DFT results

formula, symmetry, theory, remark, density of states within about 0.2 eV of the Fermi level [states/eV per atom]
lutetium monotelluride, P63/mmc, DFT-PBEsol, doubtful, 0.364